Calculated properties

crystal	symmetry	method	remark	result
KOs$_2$In$_6$Sn$_3$	No. 191	r²SCAN	-	volume of the unit cell (12 atoms) 299.4 Å³
titanium monosulfide	No. 187	GGA-PBEsol	-	volume of the unit cell 28.62 Å³; number of formula units Z 1
Mn$_9$Co$_2$Pt	No. 164	PET-OMat-S (machine-learned potential)	-	volume of the unit cell (12 atoms) 142.3 Å³
AgIrAu$_{10}$	No. 2	SevenNet-0 (machine-learned potential)	-	volume of the unit cell 213.2 Å³; number of formula units Z 1
In$_4$Ni$_4$BiSb$_3$	No. 215	r²SCAN-L	-	volume of the unit cell 250.2 Å³; number of formula units Z 1
VReBr$_6$	No. 58	r²SCAN+U+rVV10	-	volume of the unit cell 449.8 Å³; number of atoms in the cell 16; volume per atom 28.11 Å³
Nb$_4$AlC$_3$ MAX phase	-	HSE06+D3	-	volume of the unit cell 197.1 Å³; number of formula units Z 2
disulfur dibromide	No. 41	r²SCAN+D4	-	volume of the unit cell 473.8 Å³; number of atoms in the cell 16
Ca2Pt2Zn3	C2/m	r²SCAN	-	volume of the unit cell 274.1 Å³; number of atoms in the cell 14; volume per atom 19.58 Å³
NiMn(CN)$_4$	No. 71	r²SCAN	-	volume of the unit cell 311.6 Å³; number of formula units Z 2
titanium trifluoride	No. 65	r²SCAN+U	-	volume of the unit cell (8 atoms) 122.9 Å³; volume per atom 15.36 Å³
Fe$_5$Sn$_7$	No. 107	GGA-PBEsol	-	volume of the unit cell 432.4 Å³; number of formula units Z 2
NbRuCo$_2$	No. 123	SCAN+rVV10	-	volume of the unit cell 50.00 Å³; number of formula units Z 1
LaHSe	No. 194	r²SCAN	-	volume of the unit cell 118.9 Å³; number of atoms in the cell 6
ZnHg2Te3	Cmc21	r²SCAN	-	volume of the unit cell (24 atoms) 792.0 Å³
cubic double perovskite Ba$_2$LuBiO$_6$	-	r²SCAN+rVV10	-	volume of the unit cell (40 atoms) 614.4 Å³
Ga$_4$NPAs$_2$	No. 160	GGA-PBEsol	-	volume of the unit cell (hexagonal axes) 458.7 Å³; number of atoms in the cell 24
Pt$_2$Ni$_6$GeSi$_3$	No. 6	SevenNet-l3i5 (machine-learned potential)	doubtful: it relaxed to a cell whose proportions differ from the given one's by over 8%	volume of the unit cell (12 atoms) 149.4 Å³
MgY3O	Pm-3m	r²SCAN	-	volume of the unit cell (5 atoms) 113.0 Å³
Al$_2$HfN$_2$	No. 12	rVV10	-	volume of the unit cell (10 atoms) 117.7 Å³; volume per atom 11.77 Å³
Cs$_2$TeI$_4$Cl$_2$	No. 139	PET-MAD-S 1.6 (machine-learned potential)	-	volume of the unit cell (Z = 2) 758.2 Å³; volume per atom 42.12 Å³
HgGeTe	P3m1	DFT-LDA	-	volume of the unit cell 75.24 Å³; number of formula units Z 1
CdHgVO$_4$	No. 8	r²SCAN	-	volume of the unit cell 190.4 Å³; number of atoms in the cell 14
ordered In$_{0.5}$Al$_{0.5}$P	No. 26	HSEsol	-	volume of the unit cell (8 atoms) 179.8 Å³